First-principles data

Formula	Symmetry	Theory	Remark	Net magnetic moment [μB per formula unit]
MnSnO2Br2	Pmm2	rev-vdW-DF2	-	0.00
orthorhombic NaHF2	Fdd2	PBE	-	0.00
trigonal HgAu2TeS	P3_1	r²SCAN+rVV10	-	0.00
orthorhombic K3LiGe4	Pnma	r2SCAN	-	0.00
monoclinic Sr6Ru5O18	P2_1/c	r2SCAN	the magnetic order is undecided	0.00
orthorhombic CoRh	Amm2	HSE06	another spin order may be lower	3.16
trigonal CoMnS2	P3m1	r²SCAN+rVV10	-	0.00
InNb3O9	P21	r2SCAN	-	0.00